When Zr3Ni2RhAl3 [P-62m, No. 189] is calculated with r²SCAN, the abs(C_Q) for Al is 0.621 MHz and the position of the highest-frequency peak in the aluminum NQR spectrum is 0.165 MHz.

We ran r²SCAN on Mg2PdAl [P63/mmc, No. 194] and found that its abs(C_Q) for Pd is 28.5 MHz, its position of the highest-frequency peak in the palladium NQR spectrum is 8.55 MHz, its EFG tensor eigenvalue V_zz for Al is 4.50 ×10²¹ V/m², its η_Q(Al) is 0.00, its abs(C_Q) for Al is 15.9 MHz and its position of the highest-frequency peak in the aluminum NQR spectrum is 4.78 MHz.

We ran r²SCAN+rVV10 on RbHgInI2 [C2/m, No. 12] and found that its abs(C_Q) for In is 80.2 MHz and its position of the highest-frequency peak in the indium NQR spectrum is 12.3 MHz.

When CsThSe2F [P21/m, No. 11] is calculated with r²SCAN+rVV10, the abs(C_Q) for Th is 1428 MHz, the position of the highest-frequency peak in the thorium NQR spectrum is 379 MHz, the EFG tensor eigenvalue V_zz for F is 1.21 ×10²¹ V/m² and the η_Q(F) is 0.20.

When Rb2Mg(H2P2O7)2·2H2O [P-1, No. 2] is calculated with r²SCAN, the abs(C_Q) for Mg is 1.48 MHz and the position of the highest-frequency peak in the magnesium NQR spectrum is 0.401 MHz.

We ran r²SCAN on LaAu2As2 [I4/mmm, No. 139] and found that its abs(C_Q) for As is 130 MHz and its position of the highest-frequency peak in the arsenic NQR spectrum is 64.8 MHz.

We ran r²SCAN on BaV2O6 [P21/c] and found that its abs(C_Q) for V is 5.38 MHz and its position of the highest-frequency peak in the vanadium NQR spectrum is 1.14 MHz.

We ran r²SCAN+rVV10 on C12H12N4NiO4 [Fddd, No. 70] and found that its abs(C_Q) for O is 6.52 MHz and its position of the highest-frequency peak in the oxygen NQR spectrum is 1.81 MHz.

When Cr2FeZnN [P4/mmm, No. 123] is calculated with r²SCAN, the abs(C_Q) for N is 0.648 MHz and the position of the highest-frequency peak in the nitrogen NQR spectrum is 0.486 MHz.

When CsRb2Tl3Br6 [C2/m, No. 12] is calculated with r²SCAN+rVV10, the abs(C_Q) for Rb is 3.66 MHz and the position of the highest-frequency peak in the rubidium NQR spectrum is 1.83 MHz.

When CaBi [P4/mmm, No. 123] is calculated with r²SCAN+rVV10, the abs(C_Q) for Bi is 554 MHz and the position of the highest-frequency peak in the bismuth NQR spectrum is 92.3 MHz.

We ran r²SCAN on Sc2MnGeSi [C2/m, No. 12] and found that its abs(C_Q) for Ge is 48.0 MHz, its position of the highest-frequency peak in the germanium NQR spectrum is 7.94 MHz, its EFG tensor eigenvalue V_zz for Si is 2.57 ×10²¹ V/m² and its η_Q(Si) is 0.69.

When Ca4GaBi [C2/c, No. 15] is calculated with r²SCAN, the abs(C_Q) for Bi is 178 MHz and the position of the highest-frequency peak in the bismuth NQR spectrum is 29.1 MHz.

When SrPdBi2 [P4/nmm] is calculated with r²SCAN+rVV10, the abs(C_Q) for Pd is 47.7 MHz and the position of the highest-frequency peak in the palladium NQR spectrum is 14.3 MHz.

We ran r²SCAN on NiPt6Sb [Fmmm] and found that its abs(C_Q) for Sb is 89.0 MHz and its position of the highest-frequency peak in the antimony NQR spectrum is 26.1 MHz.

When VW5Al2 [P-4m2] is calculated with r²SCAN, the abs(C_Q) for Al is 1.83 MHz and the position of the highest-frequency peak in the aluminum NQR spectrum is 0.495 MHz.